- rutile WO2 in P42/mnm: WC cell volume 66.27 Å³, number of formula units Z 2